1. trigonal In3Y9O2 (P-3m1): DFT-r2SCAN formation energy -1.21 eV/atom
2. Al6NP3As2 (Pm): DFT-r2SCAN electron effective mass 0.22 m_e
3. Zr3Si (P42/n), (001) surface, ending in Zr over Zr and ZrSi: DFT-r2SCAN surface energy 1.98 J/m2
4. TiPtSn(110)/CuGaSe2(110) heterojunction: r2SCAN+rVV10 with HSE06 band edges valence offset (film less substrate) 0.263 eV, conduction offset (film less substrate) 0.105 eV